* Pb on Si(110): r2SCAN energy per unit interface area 0.835 J m⁻²